First-principles data

crystal, symmetry, method, remark, result
MnCu4Al, Cmmm, r2SCAN meta-GGA, -, bulk modulus B 141 GPa
Co2Al, P-3m1, r2SCAN meta-GGA, "metallic, and in good metals electrons carry most of the heat", B/G ratio 1.64; longitudinal sound velocity 6.77 km/s; shear wave velocity 3.93 km/s; average speed of sound 4.36 km/s; T_Debye 576 K; minimum phonon thermal conductivity 1.6 W/(m K)